DFT results

r2SCAN, against HSE06's band edges predicts that Ca on Y's site in Ba2Y2O5 (C2/m) has an acceptor level above the VBM of 0.99 eV and a depth of the deepest CTL from the closest band edge of 0.99 eV.